Calculated properties

## Cd2Ge2AsP3 (C2)
r2SCAN+rVV10 results
E$_{form}$: -0.15 eV/atom

## tetragonal Ge$_3$Ir$_4$VY$_2$ (P$\bar{4}$m2)
r²SCAN results
first-neighbor distance r(Ir–Ge): 2.43 Å
first-neighbor distance r(V–Ir): 2.49 Å
first-neighbor distance r(Y–Ge): 3.13 Å

## tetragonal RuSi$_3$Th (I4mm)
r²SCAN results
avg. Bader charge (Th): 1.83 e
avg. Bader charge (Ru): -1.49 e
avg. Bader charge (Si): -0.11 e

## tetragonal As$_4$SiSnZn$_2$ (I$\bar{4}$), Ce replacing Zn, Wyckoff site 2c, atomic coordinates 0, 0.5, 0.25
r2SCAN with HSE06 band edges results
remark: further charges may be stable
E(-1/+1) - E$_{VBM}$: 1.22 eV
E$_{CBM}$ - E(-1/+1): 0.14 eV

## monoclinic Au$_2$GeO$_3$ (Cc)
SevenNet-l3i5 (machine-learned potential) results
remark: without LO-TO splitting
ω$_{max}$(Γ): 765 cm-1

## haydeeite (Cl$_2$Cu$_3$H$_6$MgO$_6$), evaluated at temperature T = 300 K
r2SCAN+rVV10 results
phonon thermal conductivity (κ$_{ph}$): 4.8 W/m·K
κ$_L$ (isotopically pure): 4.9 W/m·K
lattice thermal conductivity at a grain size of 100 nm: 3.4 W/m·K
phonon thermal diffusivity: 2.0 mm²/s
volumetric heat capacity at constant volume: 2.43 MJ/(m³ K)

## rhombohedral BiRu$_3$SbTi$_2$ (R3m), superlattice, 2/2 stacking
MVS results
calculated band-gap energy: 0.37 eV

## rhombohedral La$_4$O$_5$ (R$\bar{3}$m)
r²SCAN results
atomic volume: 18.7 A^3/atom

## Ba$_{2}$PdUO$_{6}$ (C2/m)
HSE06 results
calculated band-gap energy: 2.81 eV

## monoclinic F$_{18}$P$_2$SrXe$_3$ (C2/m)
r2SCAN+rVV10 shifted to the HSE06 gap results
n(0): 1.54
high-frequency dielectric constant: 2.37
n(589 nm): 1.56
zero-frequency electronic birefringence Δn(0): 0.125
birefringence (λ = 589 nm): 0.136
Abbe number (ν$_d$): 47

## rhombohedral Cu$_8$HfIn$_3$ (R3m)
r²SCAN results
Hf 5d partial density of states at the Fermi level per eV per Hf atom: 0.73
Cu 3d partial density of states at the Fermi level per eV per Cu atom: 0.067
In 5s partial density of states at the Fermi level per eV per In atom: 0.074
In 5p partial density of states at the Fermi level per eV per In atom: 0.24

## ZrO$_2$ with a Ni$_3$La metal gate
r2SCAN with HSE06 band edges results
remark: a learned potential made the glass; doubtful
Schottky barrier height for holes: 4.316 eV

## 1L MoSSe (Se side down) contacted by Au(111)
r2SCAN+rVV10 results
rigid work of separation: 0.620 J m-2
interlayer distance: 2.98 Å
contact work function: 5.34 eV
vacuum level (VL) shift due to the added sheet: -0.0362 eV

## tetragonal BInN$_2$ (P$\bar{4}$m2)
PBEsol results
lowest optical phonon frequency at Γ (imaginary shown as negative): 246.1 cm-1

## tetragonal Al$_2$NbNi$_9$ (P4/mmm)
r²SCAN results
width of the hyperbolic frequency range: 0.00 eV
interband ε$_2$ averaged over 800–2500 nm: 53

## hexagonal dinickel germanide (Ni$_2$Ge) (P6$_3$/mmc), (11$\bar{2}$4) slab, treated as non-magnetic
r²SCAN results
work function Φ: 4.80 eV

## tetragonal molybdenum monoboride (MoB) (I4$_1$/amd), biaxial ε$_∥$ = +0.8%, (100) plane
PBEsol results
DOS within ~0.2 eV of E$_F$: 0.338 states/eV per atom
strain energy: 2.577 meV atom⁻¹
mean biaxial stress (tension positive): 5.018 GPa

## epsilon-Fe2N-type tungsten semicarbide, biaxial ε$_∥$ = +1%, (11$\bar{2}$0) plane
r²SCAN results
R at 589 nm: 51.36 %
n(589 nm): 3.360
absorption index k at 589 nm: 2.936
n(193 nm): 2.215
absorption index k at 193 nm: 2.230

## Cu3Au-type Ir$_3$Ta
r2SCAN+SOC results
remark: The undoped crystal's own electrons and holes change the coefficient by 10 μV/K or more up to 10²¹ per cm³ at 300 K, up to 10²¹ at 600 K and up to 10²¹ at 900 K, and the second set's often at heavier doping and lower temperature too. Those values, of which some even have their sign reversed, hang on the overlap, and on giving electrons and holes the same relaxation time
Seebeck coefficient α at 300 K without doping: -1 uV/K
Seebeck coefficient α at 600 K without doping: -2 uV/K
Seebeck coefficient α at 900 K without doping: -2 uV/K

## monoclinic ClH$_2$O$_2$Tb (P2$_1$/m)
r²SCAN results
elastic constant C$_{11}$: 103 GPa
elastic constant C$_{12}$: 48.0 GPa
elastic constant C$_{13}$: 14.3 GPa
elastic constant C$_{22}$: 155 GPa
elastic constant C$_{23}$: 44.4 GPa
elastic constant C$_{33}$: 87.7 GPa

## orthorhombic ordered ScGa$_{0.5}$Al$_{1.5}$ (Fmmm)
r²SCAN results
V$_{zz}$ at the Ga nucleus: 4.60 ×10²¹ V/m²
η$_Q$(Ga): 0.05
absolute value of the nuclear quadrupole coupling constant of gallium: 19.0 MHz
maximum gallium nuclear quadrupole resonance (NQR) frequency: 9.51 MHz

## monoclinic BrCl$_4$LiPb$_2$ (C2/m)
r2SCAN+rVV10 results
E$_{hull}$: 34 meV atom⁻¹
cohesive energy E$_c$: 3.34 eV/atom
density: 5.39 g/cc
E$_{form}$ (SOC): -1.448 eV/atom

## orthorhombic HfTaW (Imma)
PET-MAD-S 1.6 (machine-learned potential) results
Voigt–Reuss–Hill shear modulus: 96.02 GPa
Young's modulus (Voigt–Reuss–Hill average): 244.8 GPa
ν$_H$: 0.275
polycrystalline longitudinal sound velocity: 4.429 km s⁻¹
v$_t$ (polycrystal): 2.469 km s⁻¹
Θ$_D$ (elastic): 306.2 K

## trigonal ordered Mg$_{0.8}$Cd$_{0.2}$Se (P3m1), holes
r2SCAN+SOC results
peak relaxation-time-normalized power factor at 300 K with S at least 100 μV K⁻¹ in absolute value: 1.3 ×10¹⁰ W/(m K² s)